First-principles data

r2SCAN+rVV10 run on Ag2BeGeS4 (I-42m, tetragonal) finished: unit-cell volume = 311.5 Å³, number of formula units Z = 2, volume per atom = 19.47 Å³
SevenNet-0 (machine-learned potential) run on Ca7LaZn2 (Amm2, orthorhombic) finished: cell volume V (Z = 2) = 697.5 Å³
r2SCAN+D3(BJ) run on ZrAuCl6 (P-1) finished: cell volume V = 201.0 Å³, number of atoms in the cell = 8
HSEsol run on Ga2Al2P3As (Cmm2, orthorhombic) finished: unit cell volume = 329.7 Å³, number of atoms in the cell = 16
PBE run on CdHg3STe3 (Pmm2) finished: volume of the unit cell = 272.6 Å³, number of formula units Z = 1, volume per atom = 34.08 Å³
r2SCAN+U run on NaMn2O4 (P-1, triclinic) finished: unit cell volume = 81.97 Å³, number of atoms in the cell = 7, volume per atom = 11.71 Å³
HSE06 run on Hf2RuN3 (Immm) finished: unit cell volume = 132.5 Å³, number of atoms in the cell = 12, volume per atom = 11.04 Å³
r2SCAN+U run on KSrCo2O4 (I-4, tetragonal) finished: conventional cell volume = 234.7 Å³, number of atoms in the cell = 16